Q: What does hybrid DFT (HSE06) give for the gallium-magnesium pair (Ga(Zn)–Mg(Zn)) in InGaZnO₄ in P2/m, No. 10 (an ordered alloy)?
A: The binding energy (positive if they attract) (Ga_Zn(+1) + Mg_Zn(0) → Ga_Zn–Mg_Zn(+1)) is 0.01 eV.

Q: What does DFT (r2SCAN) give for Hf on Zr's site next to a vacancy of O in monoclinic ZrO2 in P21/c?
A: The binding energy (positive if they attract) (Hf_Zr(0) + v_O(+2) → Hf_Zr–v_O(+2)) is 0.02 eV, the binding energy (positive if they attract) (Hf_Zr(0) + v_O(+1) → Hf_Zr–v_O(+1)) is -0.05 eV, the binding energy (positive if they attract) (Hf_Zr(0) + v_O(0) → Hf_Zr–v_O(0)) is -0.03 eV and the binding energy (positive if they attract) (Hf_Zr(0) + v_O(-1) → Hf_Zr–v_O(-1)) is -0.05 eV.

Task: estimate the hybrid DFT (HSE06) result for the fluorine-vacancy pair (F(O)–v(O)) in B4 ZnO.
Answer: binding energy (positive if they attract) (Fermi level at the valence band's top) -0.82 eV, binding energy (positive if they attract) (Fermi level at mid-gap) -0.67 eV, binding energy (positive if they attract) (Fermi level at the conduction band's bottom) 0.06 eV and binding energy (positive if they attract) (between neutral defects) 0.06 eV

Q: What does hybrid DFT (HSE06) give for the vacancy-hydrogen pair (v(Si)–Hᵢ) in zinc blende SiC (remark: v_Si–H_i(+1) can rearrange into a lower defect; v_Si–H_i can rearrange into a lower defect; v_Si can rearrange into a lower defect)?
A: The binding energy (positive if they attract) (v_Si(0) + H_i(+1) → v_Si–H_i(+1)) is 2.63 eV.

Q: What does PBE0 give for Ga on Hf's site next to Ta on Hf's site in HfZrO4 in Pc (an ordered alloy) (remark: the host may rearrange around Ga_Hf–Ta_Hf(+2); the host may rearrange around Ga_Hf(+1))?
A: The binding energy (positive if they attract) (Ga_Hf(+1) + Ta_Hf(+1) → Ga_Hf–Ta_Hf(+2)) is 0.07 eV.

Q: What does DFT (r2SCAN) give for the arsenic-oxygen pair (As(Ga)–O(As)) in zinc blende GaAs (remark: the host may rearrange around O_As(-1))?
A: The binding energy (positive if they attract) (As_Ga(0) + O_As(-1) → As_Ga–O_As(-1)) is 1.45 eV.

Task: estimate the hybrid DFT (HSE06) result for the silicon-vacancy pair (Si(Hf)–v(O)) in monoclinic HfO₂ (remark: some electrons of Si_Hf–v_O(-4) may be the host's own; some electrons of Si_Hf(-2) may be the host's own).
Answer: binding energy (positive if they attract) (Si_Hf(-2) + v_O(-2) → Si_Hf–v_O(-4)) 1.30 eV

Q: What does hybrid DFT (HSE06) give for Sn on C's site next to Sn on C's site in C in Fd-3m (remark: Sn_C–Sn_C(-2) may not be converged)?
A: The binding energy (positive if they attract) (Fermi level at the conduction band's bottom) is -3.04 eV.

Task: estimate the hybrid DFT (HSE06) result for In on Ga's site next to Zr on Ga's site in β-Ga2O3 in C2/m.
Answer: binding energy (positive if they attract) (In_Ga(0) + Zr_Ga(+1) → In_Ga–Zr_Ga(+1)) 0.00 eV

Task: estimate the DFT (r2SCAN) result for Ge on In's site next to Ti on In's site in bixbyite In2O3 in Ia-3.
Answer: binding energy (positive if they attract) (Ge_In(+1) + Ti_In(+1) → Ge_In–Ti_In(+2)) -0.36 eV

Task: estimate the DFT (r2SCAN) result for the calcium-vacancy pair (Ca(Al)–v(Al)) in w-AlN (remark: the host may rearrange around Ca_Al–v_Al(0); Ca_Al–v_Al can rearrange into a lower defect; v_Al can rearrange into a lower defect).
Answer: binding energy (positive if they attract) (Ca_Al(0) + v_Al(0) → Ca_Al–v_Al(0)) 0.82 eV

Q: What does DFT (r2SCAN) give for the phosphorus-vacancy pair (P(Si)–v(Hf)) in HfSiO₄ in I4₁/amd, No. 141 (remark: P_Si–v_Hf(-5) may not be converged; P_Si–v_Hf can rearrange into a lower defect; v_Hf(-4) may not be converged)?
A: The binding energy (positive if they attract) (P_Si(-1) + v_Hf(-4) → P_Si–v_Hf(-5)) is 0.12 eV.

Q: What does hybrid DFT (HSE06) give for F on N's site next to Sn on Ga's site in wurtzite GaN in P63mc?
A: The binding energy (positive if they attract) (Fermi level at the valence band's top) is -1.39 eV, the binding energy (positive if they attract) (Fermi level at mid-gap) is -0.68 eV, the binding energy (positive if they attract) (Fermi level at the conduction band's bottom) is 1.49 eV and the binding energy (positive if they attract) (between neutral defects) is 1.49 eV.

Task: estimate the DFT (r2SCAN) result for the fluorine-vacancy pair (F(O)–v(O)) in low quartz (SiO₂).
Answer: binding energy (positive if they attract) (F_O(+1) + v_O(0) → F_O–v_O(+1)) 0.23 eV and binding energy (positive if they attract) (F_O(-1) + v_O(0) → F_O–v_O(-1)) 0.21 eV

Q: What does hybrid DFT (HSE06) give for the antimony-vacancy pair (Sb(Si)–v(Ge)) in zinc blende Si₀.₅Ge₀.₅ in F4̄3m, No. 216 (an ordered alloy) (remark: Sb_Si–v_Ge(0) can rearrange into a lower defect; Sb_Si–v_Ge can rearrange into a lower defect; v_Ge(0) can rearrange into a lower defect)?
A: The binding energy (positive if they attract) (Fermi level at the valence band's top) is 0.87 eV and the binding energy (positive if they attract) (between neutral defects) is 1.97 eV.

Q: What does hybrid DFT (HSE06) give for the selenium-silicon pair (Se(Si)–Siᵢ) in diamond cubic Si (remark: Se_Si–Si_i(0) has rearranged away from the named sites)?
A: The binding energy (positive if they attract) (Fermi level at the valence band's top) is 0.49 eV, the binding energy (positive if they attract) (Fermi level at mid-gap) is 2.74 eV, the binding energy (positive if they attract) (Fermi level at the conduction band's bottom) is 3.19 eV and the binding energy (positive if they attract) (between neutral defects) is 3.24 eV.

Q: What does hybrid DFT (HSE06) give for the oxygen-silicon pair (O(P)–Si(Ga)) in cubic GaP?
A: The binding energy (positive if they attract) (O_P(+1) + Si_Ga(+1) → O_P–Si_Ga(+2)) is -0.03 eV and the binding energy (positive if they attract) (O_P(-1) + Si_Ga(+1) → O_P–Si_Ga(0)) is 1.00 eV.

Q: What does hybrid DFT (HSE06) give for the nitrogen-nitrogen pair (N(O)–N(O)) in hexagonal La₂O₃ in P3̄m1, No. 164 (remark: the host may rearrange around N_O–N_O(+8); N_O–N_O(+8) may not be converged; N_O(+4) may not be converged; a level of N_O–N_O may be missing)?
A: The binding energy (positive if they attract) (N_O(+4) + N_O(+4) → N_O–N_O(+8)) is -0.82 eV.

Q: What does DFT (r2SCAN) give for the germanium-germanium pair (Ge(Si)–Ge(Si)) in beta-Si₃N₄ in P6₃/m, No. 176 (remark: Ge_Si–Ge_Si(-4) has rearranged away from the named sites; Ge_Si–Ge_Si(-4) may not be converged; some electrons of Ge_Si–Ge_Si(-4) may be the host's own)?
A: The binding energy (positive if they attract) (Ge_Si(-2) + Ge_Si(-2) → Ge_Si–Ge_Si(-4)) is -1.48 eV.

Q: What does DFT (r2SCAN) give for the niobium-hydrogen pair (Nb(Ti)–Hᵢ) in anatase (TiO₂)?
A: The binding energy (positive if they attract) (Nb_Ti(+1) + H_i(+1) → Nb_Ti–H_i(+2)) is -0.14 eV.

Q: What does DFT (r2SCAN) give for the germanium-titanium pair (Ge(Al)–Ti(Al)) in α-Al₂O₃?
A: The binding energy (positive if they attract) (Ge_Al(+1) + Ti_Al(+1) → Ge_Al–Ti_Al(+2)) is -0.36 eV, the binding energy (positive if they attract) (Ge_Al(+1) + Ti_Al(0) → Ge_Al–Ti_Al(+1)) is 0.10 eV, the binding energy (positive if they attract) (Ge_Al(-1) + Ti_Al(0) → Ge_Al–Ti_Al(-1)) is 0.26 eV and the binding energy (positive if they attract) (Ge_Al(-1) + Ti_Al(-1) → Ge_Al–Ti_Al(-2)) is -0.20 eV.

Q: What does hybrid DFT (HSE06) give for the chlorine-vacancy pair (Cl(Te)–v(Te)) in cubic CdTe?
A: The binding energy (positive if they attract) (Cl_Te(+1) + v_Te(+2) → Cl_Te–v_Te(+3)) is -0.51 eV.

Task: estimate the hybrid DFT (HSE06) result for Na on Zn's site next to Na on Zn's site in zinc-blende ZnS in F-43m.
Answer: binding energy (positive if they attract) (Na_Zn(-1) + Na_Zn(-1) + 2 h⁺ → Na_Zn–Na_Zn(0)) 1.58 eV and binding energy (positive if they attract) (Na_Zn(-1) + Na_Zn(-1) → Na_Zn–Na_Zn(-2)) -0.50 eV

Q: What does hybrid DFT (HSE06) give for the fluorine-fluorine pair (F(O)–F(O)) in rutile GeO₂?
A: The binding energy (positive if they attract) (Fermi level at the valence band's top) is -0.25 eV, the binding energy (positive if they attract) (Fermi level at mid-gap) is -0.25 eV, the binding energy (positive if they attract) (Fermi level at the conduction band's bottom) is -0.25 eV and the binding energy (positive if they attract) (between neutral defects) is -0.25 eV.